According to r²SCAN+U shifted to the HSE06 gap, Tm2V2O7 pyrochlore has a direct absorption at 589 nm of 0.00 per μm and an efficiency of an ideal solar cell 0.5 μm thick by direct absorption of 6.5 %.

According to r²SCAN shifted to the HSE06 gap + spin-orbit coupling, K2HgPo [Fm-3m, No. 225] has a direct absorption at 589 nm of 39 per μm and an efficiency of an ideal solar cell 0.5 μm thick by direct absorption of 32.0 %.

According to r²SCAN+rVV10 shifted to the HSE06 gap, Rb2ZrAt6 [Fm-3m, No. 225] has a direct absorption at 589 nm of 0.079 per μm and an efficiency of an ideal solar cell 0.5 μm thick by direct absorption of 17.5 %.